Formula, Symmetry, Theory, Remark, Result
LaRu2SiGeN, #107, BEEF-vdW, -, volume of the conventional unit cell (12 atoms) 205.2 Å³
Bi4S3Te3, R3m, PBE+D3(BJ), -, volume of the conventional unit cell (hexagonal axes) 874.9 Å³; number of atoms in the cell 30; volume per atom 29.16 Å³
V2Sn, I4/mmm, PET-OMAD-S (machine-learned potential), -, volume of the conventional unit cell (Z = 2) 92.29 Å³
LaWB4, #10, r2SCAN+rVV10, -, volume of the conventional unit cell (36 atoms) 415.1 Å³
ZnGeO3, P4/mbm, r2SCAN+rVV10, -, volume of the conventional unit cell (20 atoms) 303.6 Å³
BaRh2Sb2, #62, r2SCAN+rVV10, -, volume of the conventional unit cell 489.8 Å³; number of atoms in the cell 20
KRbTiF4Cl2, Cm, optB86b-vdW, doubtful: it relaxed to a cell whose proportions differ from the given one's by over 8%, volume of the conventional unit cell 353.9 Å³; number of atoms in the cell 18
Ca3ZrRh4, #123, r2SCAN, -, volume of the conventional unit cell 152.9 Å³; number of atoms in the cell 8
LaLuAl2O6, #155, SevenNet-0 (machine-learned potential), -, "volume of the conventional unit cell (hexagonal axes, 30 atoms) 319.4 Å³"
mohite (Cu2SnS3), -, PET-MAD-S 1.6 (machine-learned potential), -, volume of the conventional unit cell (Z = 4) 479.6 Å³
Pb4SnS4Te, #160, rev-vdW-DF2, -, "volume of the conventional unit cell (hexagonal axes, 30 atoms) 853.3 Å³"
SnSb, #123, PBE, -, volume of the conventional unit cell 178.3 Å³; number of atoms in the cell 6
LaZrTe3, #12, PBEsol, -, volume of the conventional unit cell (20 atoms) 593.5 Å³
ScGaN2, #156, PET-MAD-S 1.6 (machine-learned potential), -, volume of the conventional unit cell 123.8 Å³; number of formula units Z 3
CuAgBr2, #123, PET-OMAD-S (machine-learned potential), -, volume of the conventional unit cell 83.41 Å³; number of atoms in the cell 4; volume per atom 20.85 Å³
BePb3S4, #215, r2SCAN, -, volume of the conventional unit cell 230.8 Å³; number of formula units Z 1
2H-GaAs, -, PBE, -, volume of the conventional unit cell 95.05 Å³; number of formula units Z 2
FeVN2, #166, MACE-MPA-0 (machine-learned potential), doubtful: it relaxed to a cell whose proportions differ from the given one's by over 8%, "volume of the conventional unit cell (hexagonal axes, 12 atoms) 101.3 Å³"
VRu3B, #221, SevenNet-0 (machine-learned potential), -, volume of the conventional unit cell 65.40 Å³; number of atoms in the cell 5
VFe4Co, P4/mmm, r2SCAN, -, volume of the conventional unit cell 71.10 Å³; number of atoms in the cell 6
Ca4Sb2S, #122, HSE06, -, volume of the conventional unit cell (Z = 4) 798.3 Å³; volume per atom 28.51 Å³
InSbSSe2, #156, rVV10, -, volume of the conventional unit cell (Z = 1) 132.5 Å³
LiNd2RuO6, #14, r2SCAN, -, volume of the conventional unit cell 240.0 Å³; number of formula units Z 2
gupeiite (Fe3Si), -, r2SCAN, -, volume of the conventional unit cell (Z = 4) 177.6 Å³